Simulation summary

| Compound | Symmetry | Case | Theory | Remark | Result | lab value |
|---|---|---|---|---|---|---|
| Bi₂Pd₉Zr | P4/mmm | - | r²SCAN | - | CIELAB lightness 82; a* coordinate in CIELAB color space -1; yellowness (b*) 3; chroma C* 3 | - |
| BaGa2GeO6 | C2/c | - | r²SCAN | has imaginary modes | high-frequency dielectric constant 3.17; refr. index 1.78; optical anisotropy Δn 0.107; normal-incidence reflectance below the band gap 0.079; high-frequency polarizability α∞ 15.3 Å³ per formula unit; highest LO frequency of the IR-active modes 917 cm⁻¹ | - |
| L21 GeMnPd₂ | - | - | r²SCAN | - | net spin moment 1.08 μB/atom | saturation moment per atom 0.8 μB |
| CsC2N5 | C2/c | - | HSE | doubtful: it relaxed to a cell whose proportions differ from the given one's by over 8% | calculated VBM–CBM gap 5.92 eV | - |
| CoPd₃Se₄ | P4₂/m | double counting: fixed, bands: r2scan, kelvin: 600 | r2SCAN+DMFT at 600 K with a fixed double counting | - | proportion of states on the magnetic ions at the poorer edge of the DMFT band gap, defined as 0 if the gap is absent or set by a broad band 0.00 % | - |
| C₉H₁₂BrN₃O₄S | P1̄ | - | r2SCAN+rVV10 | - | energy above hull (E_hull) 321 meV/atom; cohesive energy per atom 4.52 eV per atom; density 1.91 g cm⁻³ | - |
| β-F₂Kr | P4₂/mnm | - | r2SCAN+rVV10 | - | formation energy -0.14 eV per atom | F2Kr (solid): formation enthalpy 15.5 kJ/mol (298 K) |
| AgBMgO₃ | P1̄ | - | WC | - | calculated VBM–CBM gap 1.34 eV | - |
| CrB-type YSi | Cmcm | - | HSE | - | lowest optical phonon frequency at Γ (imaginary shown as negative) 154.6 cm⁻¹ | - |
| GaPd₂Zr | Fm3̄m | - | GGA-PBEsol | - | lowest optical phonon frequency at Γ (imaginary shown as negative) 76.14 cm⁻¹ | - |
| cubic CuBr(100)/tetragonal AlInP₂(001) [zincblende (100)], lattice match 4 | - | - | r2SCAN+rVV10 with HSE06 band edges | this method missed its lab check | valence band offset (CuBr relative to AlInP₂) 0.19 eV; conduction band offset (CuBr relative to AlInP₂) 0.19 eV | - |
| As₂PtRb₄ | R3̄m | - | DFT-LDA | - | lowest optical phonon frequency at Γ (imaginary shown as negative) 42.74 cm⁻¹ | - |
| Al₂BiGaSe₆ | C2/c | - | HSE | - | high-frequency dielectric constant 6.19; refr. index 2.49; optical anisotropy Δn 0.480; normal-incidence reflectance below the band gap 0.182; high-frequency polarizability α∞ 42.8 Å³ per formula unit | - |
| VCoPt3 | C2/c | - | r²SCAN | - | Vzz(V) 1.31 ×10²¹ V/m²; V quadrupolar coupling magnitude 1.64 MHz; highest V NQR frequency 0.351 MHz; Vzz(Co) -4.52 ×10²¹ V/m²; asymmetry parameter of the electric field gradient at Co 0.81 | - |
| wurtzite BeO | P6₃mc | - | r²SCAN | - | highest zone-center phonon frequency with LO-TO splitting 1112 cm⁻¹ | zone-centre LO phonon 1090 cm⁻¹ |
| AlNi₄Sc₂Si₃ | P4̄m2 | - | r²SCAN | - | formation energy -0.78 eV per atom | - |
| NbTi | Fd3̄m | - | GGA-PBEsol | - | V/N 17.0 A^3/atom | - |
| ScRhZn | Cmcm | - | r²SCAN | - | second-order elastic constant C44 47.9 GPa; second-order elastic constant C55 65.4 GPa; second-order elastic constant C66 41.5 GPa | - |
| Ba3SrZn2W2O12 | R3m | - | r²SCAN | signs depend on the cell's orientation | frequency-doubling coefficient d33 -0.25 pm/V; frequency-doubling coefficient d22 0.18 pm/V; frequency-doubling coefficient d31 0.07 pm/V | - |
| C₈KO₈Y | P4/mcc | - | HSE | - | calculated minimum direct band gap 3.81 eV | - |
| Sc3Mg2Pd | Cmmm | - | r²SCAN | - | density 3.75 g cm⁻³ | - |
| Cu2Al2Te3Se | C2 | holes | HSE06 + SOC | - | peak thermoelectric power factor per relaxation time at room temperature for a thermopower magnitude of 100 μV/K or more 6.0 ×10¹⁰ W/(m K² s); peak thermoelectric power factor per relaxation time at 600 K for a thermopower magnitude of 100 μV/K or more 22 ×10¹⁰ W/(m K² s) | - |
| tetragonal Ta₂Si(101)/rhombohedral Bi₂Te₃(0001) | - | - | r2SCAN+rVV10 | this method failed a lab check: work of separation | work of separation W_sep 1.60 J/m2 | - |
| tetragonal O₃SrTi | - | Alᵢ migration, triply positive | RPA+ on r2SCAN's orbitals | this method missed its lab check | Em (3D) 0.40 eV | - |